First-principles data

Compound	Symmetry	System	Theory	Remark	Result
In2GaAlP3Bi	Cm	-	DFT (LDA)	-	lowest zone-centre optic mode frequency (negative when imaginary) 50.48 cm-1
hexagonal Ti<sub>6</sub>AgAl	P-6m2	-	PBEsol+DMFT	-	maximum long-time d-shell magnetic moment in the paramagnetic phase 0.339 Bohr magnetons; largest equal-time local magnetic moment of any d shell 1.707 Bohr magnetons; effective mass enhancement 1.318
monoclinic SrRu<sub>2</sub>O<sub>8</sub>	C2/c	-	DFT-r2SCAN	-	ρλ along the worst axis 99.9 ×10⁻¹⁶ Ω m²; spin polarisation of the current 100 %
tetragonal La<sub>2</sub>InAl<sub>2</sub>	P4/mbm	-	DFT-r2SCAN	-	La 5d PDOS per atom integrated over occupied states 2.2; occupied La 5d band center relative to the Fermi level -1.52 eV; La 4f PDOS per atom integrated over occupied states 0.1; occupied La 4f band center relative to the Fermi level -1.03 eV; In 5s PDOS per atom integrated over occupied states 1.1; occupied In 5s band center relative to the Fermi level -5.69 eV
trigonal MgAl<sub>2</sub>Si<sub>2</sub>	P-3m1	electrons	r²SCAN + spin-orbit coupling	The undoped crystal's own electrons and holes change the coefficient by 10 μV/K or more up to 10²⁰ per cm³ at 300 K, up to 10²¹ at 600 K and up to 10²¹ at 900 K, and the second set's often at heavier doping and lower temperature too. Those values hang on the overlap, and on giving electrons and holes the same relaxation time. r2SCAN can close a real gap. HSE06 gives these bands no gap	maximum power factor per unit relaxation time (PF/τ) at room temperature 8.0 ×10¹⁰ W/(m K² s); maximum power factor per unit relaxation time (PF/τ) at 600 K 33 ×10¹⁰ W/(m K² s); maximum power factor per unit relaxation time (PF/τ) at 900 K 62 ×10¹⁰ W/(m K² s)
orthorhombic ZrSe<sub>5</sub>	Cmcm	-	r²SCAN + spin-orbit coupling	The undoped crystal's own electrons and holes change the coefficient by 10 μV/K or more up to 10¹⁸ per cm³ at 300 K, up to 10¹⁹ at 600 K and up to 10²⁰ at 900 K, and the second set's often at heavier doping and lower temperature too. Those values, of which some even have their sign reversed, hang on the gap, and on giving electrons and holes the same relaxation time. r2SCAN usually makes a gap too narrow. HSE06 gives these bands a gap of 0.19 eV	conductivity-to-relaxation-time ratio (undoped, a direction, 300 K) 1.0 ×10¹⁸ per Ω m s; conductivity-to-relaxation-time ratio (undoped, a direction, 600 K) 8.5 ×10¹⁸ per Ω m s; conductivity-to-relaxation-time ratio (undoped, a direction, 900 K) 20 ×10¹⁸ per Ω m s; σ<sub>b</sub>/τ (undoped, 300 K) 0.0050 ×10¹⁸ per Ω m s; σ<sub>b</sub>/τ (undoped, 600 K) 0.040 ×10¹⁸ per Ω m s; σ<sub>b</sub>/τ (undoped, 900 K) 0.091 ×10¹⁸ per Ω m s
orthorhombic KCaInSe<sub>3</sub>	Cmcm	-	r²SCAN+rVV10	-	magnitude of the Ca quadrupole coupling constant 2.13 MHz; highest nuclear quadrupole resonance frequency of calcium 0.456 MHz; V<sub>zz</sub>(In) -12.3 ×10²¹ V/m²; quadrupole asymmetry parameter for indium 0.42; magnitude of the In quadrupole coupling constant 230 MHz; highest nuclear quadrupole resonance frequency of indium 37.8 MHz
orthorhombic Y<sub>2</sub>Ni<sub>2</sub>Sn (010)	Immm	5.6 Å film	DFT-PBEsol	-	surface energy σ 1.4 J m-2
orthorhombic Cu(NO<sub>3</sub>)<sub>2</sub>	Cmc2<sub>1</sub>	-	r²SCAN+U+rVV10	-	net magnetization 0.0 μB per atom
orthorhombic Ca<sub>2</sub>Au<sub>3</sub>Sb	Pmm2	-	DFT-r2SCAN	-	L* (CIELAB colour) 70; CIE 1976 a* coordinate 7; CIELAB b* -2; CIELAB chroma C* 8
cubic RhAuCu<sub>4</sub>	F-43m	-	HISS	-	calculated band-gap energy 0.0 eV
monoclinic AgAlTeSe	Cc	-	r²SCAN+rVV10 and r²SCAN	-	effective LO phonon energy ħω_LO 31 meV
L12 TiPd<sub>3</sub>	-	+0.75% biaxial strain in the (111) plane	DFT-r2SCAN	without LO-TO splitting	ω<sub>max</sub>(Γ) 213 cm-1
HfW on amorphous HfO2	-	-	DFT-r2SCAN	a learned potential made the glass	separated-electrode WF 3.56 eV; work per unit area to separate the interface without relaxation 3.55 J m-2
monoclinic Li<sub>3</sub>NbO<sub>4</sub>	P2/c	Li on the Nb site	r²SCAN with HSE06 band edges	-	zero-phonon line energy E<sub>ZPL</sub> for capture of a hole by the defect with charge -3 2.80 eV; relaxation energy for hole capture in charge state -3 2.17 eV; ⟨ħω⟩ (h⁺ capture, initial q = -3) 14 meV; lower limit on the Huang–Rhys factor for hole capture by a center of charge -3 159.8; classical hole capture barrier from the configuration coordinate diagram (initial charge -3) 0.05 eV
orthorhombic ScZrNiRu	Pmmm	-	DFT-r2SCAN	metallic, and in good metals electrons carry most of the heat	K/μ 2.54; v<sub>l</sub> 5.58 km/s; transverse elastic wave velocity v<sub>t</sub> 2.84 km/s; average sound velocity 3.18 km/s; θ<sub>D</sub> 372 K; minimum lattice contribution to the thermal conductivity 0.97 W/m-K
P-4m2 Si3Ge(112) [diamond structure (110)] on I-42d ZnSnP2(110), fit 3	-	-	r²SCAN+rVV10	not checked against measurements	barrier height for holes going from Si<sub>3</sub>Ge to ZnSnP<sub>2</sub> 0.27 eV; barrier height for electrons going from ZnSnP<sub>2</sub> to Si<sub>3</sub>Ge -0.56 eV
BiMnAlO5	Pbam	-	r²SCAN+U	-	Al 3p PDOS per atom integrated over occupied states 0.6; occupied Al 3p band centre relative to the VBM -4.66 eV; O 2p PDOS per atom integrated over occupied states 5.0; occupied O 2p band centre relative to the VBM -3.64 eV
orthorhombic Ga<sub>5</sub>PAs<sub>3</sub>Sb	Imm2	-	DFT-r2SCAN	-	calculated band-gap energy 0.7 eV
CuZn2AlTe4	I-42m	interstitial H, in the growth that favours it most	r²SCAN+rVV10 with HSE06 band edges	-	ΔH<sub>f</sub> (E<sub>F</sub> = E<sub>VBM</sub> + E<sub>g</sub>/2) 1.68 eV
AgCuAl2O4	P-6m2	Al vacancy	r²SCAN with HSE06 band edges	further charges may be stable	number of unpaired electrons in the -1 charge state 2; number of unpaired electrons in the -2 charge state 1; number of unpaired electrons in the -3 charge state 0.00
monoclinic MnTaS<sub>4</sub>	C2/m	-	r²SCAN+rVV10	-	bare Drude plasma energy 2.43 eV; lowest bare plasma energy over all polarisations 1.18 eV; energy of the lowest-lying plasmon 1.12 eV; transparency window width above the plasmon energy 0.00 eV; solar absorptance α<sub>s</sub> (opaque) 63 %; daylight transmittance of a 10 nm film 38 %
orthorhombic In<sub>2</sub>PAs	Pmc2<sub>1</sub>	-	B3LYP	-	calculated band-gap energy 1.2 eV
orthorhombic YBi<sub>2</sub>CuO<sub>6</sub>	Pbca	no spin	r²SCAN+rVV10	-	E<sub>form</sub> -1.8 eV atom⁻¹
cubic magnesium selenide (100)/tetragonal MgAs<sub>4</sub>(101)	-	-	r²SCAN+rVV10	-	ideal work of separation (W<sub>sep</sub>) 0.488 J m-2; shortest distance across the interface 2.48 angstrom; interface dipole barrier -0.513 eV
λ-LaBO<sub>3</sub>(101)/tetragonal Ca<sub>4</sub>Sb<sub>2</sub>O(001)	-	-	r²SCAN+rVV10	-	ideal work of separation (W<sub>sep</sub>) 0.78 J m-2; shortest distance across the interface 2.28 angstrom; interface dipole barrier -1.73 eV
KAlBr4	Pnna	at 300 K	r²SCAN+rVV10	-	phonon frequency below which 50% of the heat is carried for a grain size of 100 nm 24 cm-1; phonon frequency below which 90% of the heat is carried for a grain size of 100 nm 377 cm-1
tetragonal PbGaAlSe<sub>4</sub>	P4/nbm	-	mTASK	-	conduction-band effective mass 0.19 m_e
orthorhombic Ca<sub>2</sub>PtGeSi<sub>2</sub>	Fmmm	-	DFT-r2SCAN	-	ε<sub>2</sub>^inter(0.5 eV) 42; ε<sub>2</sub>^inter(0.75 eV) 32; ε<sub>2</sub>^inter(1 eV) 15; ε<sub>2</sub>^inter(1.25 eV) 8.0; ε<sub>2</sub>^inter(1.5 eV) 8.4; ε<sub>2</sub>^inter(2 eV) 11
antifluorite Rb2Se	Fm-3m	at 300 K	r²SCAN+rVV10	-	median mean free path of heat carriers 21 nm; median velocity of the phonons responsible for heat conduction 1.5 km/s; median relaxation time of heat-carrying phonons 12 ps
monoclinic Cd<sub>2</sub>Mn<sub>3</sub>O<sub>8</sub>	C2/m	-	r²SCAN+U	-	per-axis rms displacement of Cd atoms from equilibrium at 298 K 0.075 angstrom; per-axis rms displacement of Mn atoms from equilibrium at 298 K 0.060 angstrom; per-axis rms displacement of O atoms from equilibrium at 298 K 0.076 angstrom
rhombohedral Zr<sub>3</sub>TaS<sub>8</sub>	R-3m	-	r²SCAN+rVV10	-	R(450 nm) 39 %; R(550 nm) 38 %; R(633 nm) 34 %; R(650 nm) 33 %